Formula & Space group & System & Functional & min. optical phonon freq. at Γ (imag. as negative) [cm^-1] \\
\hline
Au2Cu & C2/m & at the lattice parameters of PdAu2 & EAM (force field) & 55.31 \\
Ag3Te6BrCl2 & P1 & - & PET-OMat-S (machine-learned potential) & 27.81 \\
MoIr2Al & P4/mmm & - & HSE06 & 115.4 \\
NbO & P4/nmm & - & PBEsol & -211.3 \\